Formula	Symmetry	Theory	First phonon band gap edge ratio from r2SCAN (upper/lower, 1 when there is no gap)	Highest lattice vibrational frequency from the r2SCAN meta-GGA [cm⁻¹]	Lowest Γ-point optical phonon frequency (r2SCAN, negative if imaginary) [cm⁻¹]	Sr phonon band center from r2SCAN [cm⁻¹]	Square root of the one-axis MSD of strontium atoms at 298 K calculated with the r²SCAN functional [Å]	Square root of the one-axis MSD of strontium atoms at 0 K calculated with the r²SCAN functional [Å]
SrCaSi	Pnma	r2SCAN, harmonic	1	277	73	93	0.118	0.0485